DFT (r2SCAN) gives trigonal CHf$_2$N$_5$Ti$_4$ in #156 a unit-cell volume (12 atoms) of 124.1 Å³ and a volume per atom of 10.35 Å³.